DFT results

hybrid DFT (HSE06) gives Ge on Si's site next to interstitial Co in diamond cubic Si (Fd-3m) a total magnetic moment in charge state +1 of 2 μB.